As3S3O2 (I4/mmm, tetragonal) / MACE-MPA-0+D3(BJ) (machine-learned potential) / unit-cell volume: 498.8 Å³ / number of atoms in the cell: 32
BaSrAg2BiSb (Imm2, orthorhombic) / PBEsol / unit cell volume (24 atoms): 714.2 Å³
FeCo8 (I4/mmm) / r2SCAN / volume of the unit cell: 196.0 Å³ / number of formula units Z: 2
Bi2(SeO3)2(SeO4) (C2/c) / HSE06 / conventional cell volume (Z = 4): 936.6 Å³ / volume per atom: 15.61 Å³
Au2In2SnSb (R3m, rhombohedral) / HSE03 / unit-cell volume (hexagonal axes): 449.1 Å³ / number of formula units Z: 3
K2Ag4Cr3O12 (C2/m, monoclinic) / r2SCAN+U / volume of the unit cell: 1244 Å³ / number of formula units Z: 4
Au5PS4Cl2 (Cm) / r2SCAN+D4 / unit cell volume (24 atoms): 538.2 Å³ / volume per atom: 22.42 Å³
RbLiMn3O6 (C2, monoclinic) / PBEsol / volume of the conventional unit cell: 268.3 Å³ / number of atoms in the cell: 22 / volume per atom: 12.20 Å³
NaGaTe2 (I4/mcm, tetragonal) / r2SCANh / cell volume (16 atoms): 465.0 Å³
Pb4SnSSe4 (R3m) / r2SCAN / volume of the conventional unit cell (hexagonal axes, 30 atoms): 853.4 Å³
SrHfI2 (P-3m1, trigonal) / PET-MAD-S 1.6 (machine-learned potential) / unit cell volume: 118.5 Å³ / number of formula units Z: 1 / volume per atom: 29.61 Å³
defect chalcopyrite HgGa2S4 / r2SCANh / unit cell volume: 318.8 Å³ / number of formula units Z: 2